Q: What does r2SCAN give for monazite-type AmPO4?
A: The Am-site μ_spin magnitude (incl. SOC) is 5.36 μB and the net spin magnetisation including spin-orbit coupling is 5.84 μB per formula unit.

Task: estimate the r2SCAN result for Ta4MnC2S4 [P2/m].
Answer: 3d-projected local density of states at the Fermi level per eV per manganese atom 0.21, 5d-projected local density of states at the Fermi level per eV per tantalum atom 0.48, 2p-projected local density of states at the Fermi level per eV per carbon atom 0.055 and 3p-projected local density of states at the Fermi level per eV per sulfur atom 0.11

Task: estimate the r2SCAN result for Pd3MgO6 [Cmmm].
Answer: formation enthalpy -1.05 eV/atom

Task: estimate the r2SCAN result for Na2AgRbSeS [Imm2] (on the lattice of RbKNa2SeS) (remark: doubtful).
Answer: mean clamped-ion dielectric constant 4.995 and direction-averaged n(0) 2.235

Task: estimate the r2SCAN result for LaCu6Si2 [P4/mmm].
Answer: G 60.2 GPa, E-modulus 156 GPa, Poisson's ratio ν 0.29, mass per unit volume 7.28 g/cc, bulk modulus 124 GPa and AU 0.70

Task: estimate the r2SCAN result for RhP [Pnma].
Answer: rhodium 4d occupation number per atom 8.1, normalized first moment of the occupied Rh 4d projected density of states about EF -3.91 eV, phosphorus 3p occupation number per atom 3.4 and normalized first moment of the occupied P 3p projected density of states about EF -5.47 eV

Q: What does PBEsol + spin-orbit coupling give for Ta2ZrN [P4/nmm]?
A: The superconducting pairing gap is 0.15 meV, the relative spread of the superconducting gap is 58 %, the London length λL is 56 nm, the ξ is 400 nm, the renormalized Sommerfeld coefficient γ0(1 + λep) is 8.6 mJ/(K² mol of formula units) and the total DOS at the Fermi level (both spins) is 0.62 per eV per atom.

Q: What does r2SCAN with HSE06's shift give for amorphous Si32.1Sr7.5O37.4N22.9 (remark: a learned potential made the glass)?
A: The calculated Eg (Tauc) is 5.381 eV and the n at 633 nm is 1.725.

Q: What does r2SCAN give for Tl2Zr(PO4)2 [P-3]?
A: The effective mass of electrons is 0.93 m_e.

Task: estimate the r2SCAN result for OsGaSrO6 [P312].
Answer: gallium 4s occupation number per atom 0.5, occupied Ga 4s band center relative to the valence band maximum -6.50 eV, gallium 4p occupation number per atom 0.6, occupied Ga 4p band center relative to the valence band maximum -5.15 eV, osmium 5d occupation number per atom 4.8 and occupied Os 5d band center relative to the valence band maximum -6.24 eV

Q: What does r2SCAN+U give for MnCaSiO4 [Pnma] (at 300 K)?
A: The 50% quantile of the κL-weighted phonon frequency distribution for a 100 nm grain size is 83 cm-1 and the 90% quantile of the κL-weighted phonon frequency distribution for a 100 nm grain size is 248 cm-1.

Q: What does r2SCAN give for ZrHfC [C2/m]?
A: The elastic constant C44 is 116 GPa, the elastic constant C55 is 51.6 GPa, the elastic constant C66 is 27.8 GPa, the elastic constant C15 is 12.3 GPa, the elastic constant C25 is 25.1 GPa and the elastic constant C35 is -52.0 GPa.

Q: What does r2SCAN+U give for NpLa3O4Cl4 [P4mm]?
A: The opposite-spin valence band edge below the VBM is 2.73 eV and the CBM offset between the two spin channels is 0.02 eV.

Task: estimate the r2SCAN result for Ti3Rh5 [Cmmm].
Answer: elastic constant C11 318 GPa, elastic constant C12 180 GPa, elastic constant C13 189 GPa, elastic constant C22 318 GPa, elastic constant C23 168 GPa and elastic constant C33 332 GPa

Task: estimate the r2SCAN result for IrRhCo [P3m1].
Answer: electric field gradient Vzz at Co -2.00 ×10²¹ V/m², EFG asymmetry parameter η at the Co site 0.00, unsigned quadrupole coupling constant (QCC) of Co 20.4 MHz, highest pure quadrupole resonance frequency of cobalt 4.36 MHz, electric field gradient Vzz at Rh -1.74 ×10²¹ V/m² and EFG asymmetry parameter η at the Rh site 0.00

Task: estimate the PET-OMat-S+D3(BJ) (machine-learned potential) result for Al5GaSb6 [P3m1].
Answer: volume per atom 29.1 A^3/atom